First-principles data

We ran r2SCAN on Cu1 K6 O8 Si2 (P-1, No. 2) and found that its mean atomic volume is 16.9 A^3/atom. We ran r2SCAN+rVV10 on C10H12MnN2O6 (C2/c) and found that its CBM effective mass is 3.80 m0. We ran r2SCAN on Zr3Ni2RhGa3 (P-62m) and found that its magnitude of the Ga quadrupole coupling constant is 12.4 MHz and its highest zero-field quadrupole resonance frequency of the Ga nuclei is 6.19 MHz. We ran r2SCAN+U on Fe1 K2 Li3 O4 (P21/c, No. 14) and found that its root-mean-square displacement of iron atoms along a at 298 K is 0.074 Å, its r.m.s. amplitude of vibration of iron parallel to the b axis at 298 K is 0.080 Å, its root-mean-square displacement of iron along the c axis at 298 K is 0.075 Å, its root-mean-square displacement of oxygen atoms along a at 298 K is 0.096 Å, its r.m.s. amplitude of vibration of oxygen parallel to the b axis at 298 K is 0.098 Å and its root-mean-square displacement of oxygen along the c axis at 298 K is 0.095 Å. We ran r2SCAN on Rb1 S2 Sc1 (P63/mmc, No. 194) and found that its lowest zone-center optical phonon frequency (negative if imaginary) is 60.36 cm⁻¹, its κl,avg (300 K) is 4.571 W/m-K, its κph(300 K) perpendicular to the c axis is 5.218 W/m-K, its κph ∥ c at 300 K is 3.275 W/m-K and its orientation-averaged phonon thermal conductivity at 300 K for isotopically pure material is 4.601 W/m-K. We ran r2SCAN on Bi3 Cu2 In1 (Amm2, No. 38) and found that its E_f is 0.24 eV per atom. We ran r2SCAN on Al1 Ba2 H7 (C2/c, No. 15) and found that its E_f is -0.53 eV per atom. When cubic Cs2PbCl6(110)/tetragonal AgLaOS(001), fit 2 is calculated with r2SCAN+rVV10, the minimum atom–atom distance between film and substrate is 2.49 Å and the interface dipole barrier is 1.23 eV. We ran r2SCAN on Hf1 La6 O12 (R-3, No. 148) and found that its spontaneous magnetization is 0.075 T and its spin polarisation P(EF) is -99 %. We ran r2SCAN on Ga1 In1 O6 Sc2 (P-3m1, No. 164) ([0001] axis strained uniaxially by -2%) and found that its mean atomic volume is 12.1 A^3/atom. We ran r2SCAN on Ni1 Y2 (P3m1, No. 156) and found that its E_f is -0.20 eV per atom. We ran rVV10 on I2 O2 Sr2 Zn1 (I4/mmm, No. 139) and found that its harmonic mean of the directional hole effective masses is 0.762 m0, its modulus of rigidity (Hill average) is 21.94 GPa, its Young's modulus E in the Hill approximation is 54.78 GPa, its c11 is 96.51 GPa and its c12 is 56.29 GPa.